DFT-r2SCAN predicts that trigonal LiMg3Rh2 (space group P-3m1) has an energy above hull of 22 meV/atom, a cohesive energy of 3.33 eV/atom, a states at Fermi level of 0.32 per eV per atom, an unenhanced Sommerfeld coefficient of 4.50 mJ/(mol K²) and a density of 5.11 g/cm³.

DFT-r2SCAN gives tetragonal NiRh2Cu (space group I-4m2) an energy above hull of 52 meV/atom, a cohesive energy of 4.81 eV/atom, a states at Fermi level of 1.18 per eV per atom, an unenhanced Sommerfeld coefficient of 11.16 mJ/(mol K²) and a density of 10.95 g/cm³.

Experiment gives RuSi (cubic) a density of 8.246 g/cm³. DFT-r2SCAN predicts that monoclinic RuSi (space group C2/m) has an energy above hull of 98 meV/atom, a cohesive energy of 6.04 eV/atom, a states at Fermi level of 0.44 per eV per atom, an unenhanced Sommerfeld coefficient of 2.06 mJ/(mol K²) and a density of 8.45 g/cm³.

r²SCAN+rVV10 gives YScIn2Te4 (space group P2/m) an energy above hull of 27 meV/atom, a cohesive energy of 4.04 eV/atom, a states at Fermi level of 0.07 per eV per atom, an unenhanced Sommerfeld coefficient of 1.28 mJ/(mol K²), a density of 5.73 g/cm³ and a formation energy with spin-orbit coupling of -1.049 eV/atom.

DFT-r2SCAN gives hexagonal YNiAs (space group P-6m2) an energy above hull of 44 meV/atom, a cohesive energy of 5.05 eV/atom, a states at Fermi level of 0.48 per eV per atom, an unenhanced Sommerfeld coefficient of 3.39 mJ/(mol K²) and a density of 6.75 g/cm³.

DFT-r2SCAN gives tetragonal La4Mg3Ag (space group P4/mmm) an energy above hull of 10 meV/atom, a cohesive energy of 3.12 eV/atom, a states at Fermi level of 0.83 per eV per atom, an unenhanced Sommerfeld coefficient of 15.68 mJ/(mol K²) and a density of 5.02 g/cm³.

DFT-r2SCAN gives SrLaPd4Ge4 (space group P4/mmm) an energy above hull of 4 meV/atom, a cohesive energy of 4.57 eV/atom, a states at Fermi level of 0.50 per eV per atom, an unenhanced Sommerfeld coefficient of 11.8 mJ/(mol K²) and a density of 7.96 g/cm³.

DFT-r2SCAN gives orthorhombic Mg2ZnGa (space group Amm2) an energy above hull of 30 meV/atom, a cohesive energy of 2.07 eV/atom, a states at Fermi level of 0.27 per eV per atom, an unenhanced Sommerfeld coefficient of 2.52 mJ/(mol K²) and a density of 4.14 g/cm³.

DFT-r2SCAN predicts that rhombohedral Zr2BiAs (space group R-3m) has an energy above hull of 101 meV/atom, a cohesive energy of 5.00 eV/atom, a states at Fermi level of 0.41 per eV per atom, an unenhanced Sommerfeld coefficient of 3.84 mJ/(mol K²), a density of 8.30 g/cm³ and a formation energy with spin-orbit coupling of -0.856 eV/atom.

DFT-r2SCAN gives Ti4TaMn (space group C2/m) an energy above hull of 40 meV/atom, a cohesive energy of 4.99 eV/atom, a states at Fermi level of 0.74 per eV per atom, an unenhanced Sommerfeld coefficient of 10.44 mJ/(mol K²), a density of 7.47 g/cm³ and a formation energy with spin-orbit coupling of -0.009 eV/atom.

DFT-r2SCAN gives Sc2AgGe2 (space group P4/mbm) an energy above hull of 41 meV/atom, a cohesive energy of 4.41 eV/atom, a states at Fermi level of 0.51 per eV per atom, an unenhanced Sommerfeld coefficient of 6.00 mJ/(mol K²) and a density of 6.09 g/cm³.

r²SCAN+rVV10 predicts that orthorhombic Am4O3Br4 (space group Pmm2) has an energy above hull of 13 meV/atom, a cohesive energy of 4.91 eV/atom, a states at Fermi level of 0.63 per eV per atom, an unenhanced Sommerfeld coefficient of 16.4 mJ/(mol K²), a density of 9.06 g/cm³ and a formation energy with spin-orbit coupling of -2.663 eV/atom.

DFT-r2SCAN gives SrNp4O12 (space group C2/m) an energy above hull of 64 meV/atom, a cohesive energy of 6.29 eV/atom, a states at Fermi level of 0.09 per eV per atom, an unenhanced Sommerfeld coefficient of 3.6 mJ/(mol K²), a density of 6.95 g/cm³ and a formation energy with spin-orbit coupling of -3.201 eV/atom.

DFT-r2SCAN predicts that YPd2Bi (space group Fm-3m) has an energy above hull of 107 meV/atom, a cohesive energy of 4.41 eV/atom, a states at Fermi level of 0.27 per eV per atom, an unenhanced Sommerfeld coefficient of 2.56 mJ/(mol K²), a density of 10.36 g/cm³ and a formation energy with spin-orbit coupling of -0.720 eV/atom.

DFT-r2SCAN gives Hf3Zr3CoAl2 (space group P-62m) an energy above hull of 12 meV/atom, a cohesive energy of 5.69 eV/atom, a states at Fermi level of 1.14 per eV per atom, an unenhanced Sommerfeld coefficient of 24.12 mJ/(mol K²), a density of 8.57 g/cm³ and a formation energy with spin-orbit coupling of -0.353 eV/atom.

DFT-r2SCAN predicts that SrTa2Nb2O6 (space group P4/mmm) has an energy above hull of 37 meV/atom, a cohesive energy of 6.99 eV/atom, a states at Fermi level of 0.17 per eV per atom, an unenhanced Sommerfeld coefficient of 4.5 mJ/(mol K²), a density of 8.68 g/cm³ and a formation energy with spin-orbit coupling of -2.659 eV/atom.